First-principles data

| compound | space group | theory | result |
|---|---|---|---|
| In$_{2}$GeO | No. 122 | SevenNet-l3i5 (machine-learned potential) | cell volume V (Z = 4) 377.1 Å³ |
| Ba$_{2}$Pd$_{3}$InSn$_{4}$ | No. 115 | r2SCAN meta-GGA | unit cell volume 255.4 Å³; number of formula units Z 1 |
| Hf$_{2}$S | No. 164 | HSE06 hybrid DFT | volume of the conventional unit cell 57.94 Å³; number of atoms in the cell 3 |
| HfPdCu | No. 107 | r2SCAN meta-GGA | unit-cell volume (Z = 2) 95.40 Å³; volume per atom 15.90 Å³ |
| ordered BaMg$_{1.5}$Zn$_{0.5}$ | No. 166 | SevenNet-0 (machine-learned potential) | conventional cell volume (hexagonal axes, 18 atoms) 574.1 Å³ |
| Nb2MoSe4Te2 | P3m1 | r2SCAN+rVV10 | volume of the unit cell (Z = 1) 217.4 Å³ |
| beta-GaO(OH) | - | r2SCAN+rVV10 | unit-cell volume 62.48 Å³; number of formula units Z 2; volume per atom 7.810 Å³ |
| PbLa2Se3 | P-3m1 | SevenNet-0 (machine-learned potential) | volume of the unit cell 179.3 Å³; number of atoms in the cell 6 |
| RhCu$_{2}$Sn | No. 12 | HSE06 hybrid DFT | volume of the conventional unit cell 115.4 Å³; number of atoms in the cell 8; volume per atom 14.42 Å³ |
| kravtsovite (PdAg$_{2}$S) | - | DFT (PBEsol) | unit-cell volume 264.2 Å³; number of formula units Z 4 |
| InSbS$_{3}$ | No. 11 | r2SCAN+rVV10 | unit cell volume 240.3 Å³; number of formula units Z 2 |
| Pb$_{2}$SnZrO$_{6}$ | No. 123 | r2SCAN meta-GGA | volume of the conventional unit cell 139.8 Å³; number of formula units Z 1 |